[PET-OMAD-S (machine-learned potential)] ZrPdZnIn (Imm2, #44): mean atomic volume = 17.4 Å³ per atom
[DFT-r2SCAN] ZrNbNiP (P2_1/m, #11): ⟨V_Bader⟩(Zr) = 14.1 Å³, ⟨V_Bader⟩(Nb) = 15.2 Å³, ⟨V_Bader⟩(Ni) = 14.7 Å³, ⟨V_Bader⟩(P) = 18.1 Å³